Simulation summary

| Crystal | Space group | Functional | Remark | Result |
|---|---|---|---|---|
| ThPt₂Si₂ | I4/mmm, No. 139 | r2SCAN | - | volume of the unit cell (10 atoms) 179.6 Å³ |
| SrPtZn | P4/nmm | r²SCAN+SOC | - | unit cell volume (6 atoms) 136.7 Å³ |
| aluminum tantalate (AlTaO₄) | P4̄m2, No. 115 | PET-MAD-S 1.6 (machine-learned potential) | - | unit cell volume (Z = 1) 59.07 Å³ |
| BaAgAu₂In | I4̄m2, No. 119 | r2SCAN | - | volume of the conventional unit cell 252.0 Å³; number of atoms in the cell 10 |
| HfReS₂Te₂ | P3m1, No. 156 | rev-vdW-DF2 | - | unit cell volume 142.3 Å³; number of formula units Z 1 |
| chrisstanleyite (Ag₂Pd₃Se₄) | - | r2SCAN | - | unit cell volume 351.4 Å³; number of atoms in the cell 18 |
| HfTi5Rh6 | Immm | r2SCAN | - | cell volume V 362.6 Å³; number of atoms in the cell 24 |
| Ga4PN2Sb | Pm | PBEsol | doubtful: it relaxed to a cell whose proportions differ from the given one's by over 8% | volume of the conventional unit cell 130.7 Å³; number of formula units Z 1 |
| TlRbK₂Cl₄ | P2/m, No. 10 | AM05 | - | unit cell volume (8 atoms) 269.9 Å³ |
| Ca₃Ni₂Ga₉ | Immm, No. 71 | r²SCAN+rVV10 | - | unit cell volume 487.8 Å³; number of atoms in the cell 28 |
| Ca2AuO2I | R-3m | PBEsol | - | unit cell volume (hexagonal axes, 18 atoms) 376.7 Å³ |
| PdAl₂Te₄ | I4/m, No. 87 | HSE06+D3 | - | conventional cell volume (Z = 2) 376.5 Å³ |
| MgHfInC | P-6m2 | r2SCAN | - | unit cell volume (8 atoms) 143.1 Å³; volume per atom 17.89 Å³ |
| Te₄Bi₃AsCl₄ | Cm, No. 8 | rVV10 | - | cell volume V 772.5 Å³; number of atoms in the cell 24; volume per atom 32.19 Å³ |
| Au₂NiSn | R3m, No. 160 | SevenNet-0 (machine-learned potential) | - | volume of the conventional unit cell (hexagonal axes) 223.4 Å³; number of formula units Z 3 |
| VWO₄ | Pnc2, No. 30 | r²SCAN+U | - | unit cell volume (12 atoms) 129.8 Å³ |
| orthorhombic praseodymium scandate | - | B3LYP | - | cell volume V (Z = 4) 268.8 Å³ |
| Zr₄Nb₄Si₈Sb₄Se₃S | P4mm, No. 99 | r2SCAN | - | cell volume V 438.7 Å³; number of atoms in the cell 24 |
| ordered MoSe₁.₅Te₀.₅ | P3̄m1, No. 164 | optB86b-vdW | - | unit cell volume 259.5 Å³; number of atoms in the cell 12; volume per atom 21.63 Å³ |
| ordered Sr₀.₅Ca₀.₅ | P4/mmm, No. 123 | AM05 | - | unit cell volume 95.08 Å³; number of atoms in the cell 2; volume per atom 47.54 Å³ |
| tetragonal lanthanum dicarbide | - | r²SCAN+rVV10 | - | conventional cell volume 101.7 Å³; number of formula units Z 2; volume per atom 16.95 Å³ |
| CePmN₂ | R3̄m, No. 166 | r2SCAN | - | cell volume (hexagonal axes) 196.9 Å³; number of atoms in the cell 12 |
| Mg2ZnCd3O6 | P1 | MACE-MPA-0+D3(BJ) (machine-learned potential) | - | volume of the unit cell (12 atoms) 169.4 Å³ |
| RaSiO₃ | P2₁2₁2₁, No. 19 | r2SCAN | - | unit cell volume 341.2 Å³; number of atoms in the cell 20 |
| InBiGaAlSb₄ | Aem2, No. 39 | PET-OMAD-S (machine-learned potential) | - | unit cell volume 1071 Å³; number of formula units Z 4; volume per atom 33.46 Å³ |
| Ni2In-type Mg2Sn | P63/mmc | PET-OMAD-S (machine-learned potential) | - | unit cell volume (Z = 2) 134.5 Å³; volume per atom 22.41 Å³ |
| Ba2InGe | Amm2 | r2SCAN | - | unit cell volume (8 atoms) 298.6 Å³ |
| Sc₅AlN₆ | P31m, No. 157 | PET-OMat-S+D3(BJ) (machine-learned potential) | - | volume of the conventional unit cell (12 atoms) 152.9 Å³ |
| FePd₄Pt₄ | C2/m, No. 12 | PET-OMat-S (machine-learned potential) | - | conventional cell volume 271.6 Å³; number of formula units Z 2 |
| half-Heusler NaMgP | F-43m | r2SCAN | - | unit cell volume 251.9 Å³; number of formula units Z 4; volume per atom 20.99 Å³ |
| CrMoO₆ | P4/mmm, No. 123 | PBEsol | - | cell volume V 101.1 Å³; number of atoms in the cell 8 |
| Li₃AgAl₄Te₈ | P4̄, No. 81 | r2SCAN | - | cell volume V 485.0 Å³; number of formula units Z 1 |